Simulation summary

Compound	Symmetry	Theory	Mean interband ε2 from 800 to 2500 nm
Ca2Zn3Bi4	Cmce, no. 64	r²SCAN+rVV10	22
Y2AgIn	Fm-3m	r²SCAN	30
ErCuSb2	P4/nmm, no. 129	r²SCAN	17
CaReN2	P4/mmm, no. 123	r²SCAN	8.6
La2RhPd	Amm2, no. 38	r²SCAN	22
SrYGe3	Cmcm, no. 63	r²SCAN	25
Zr2GeSiTe2	P-4m2	r²SCAN+rVV10	17
RbEuS2	R-3m, no. 166	r²SCAN+rVV10	2.3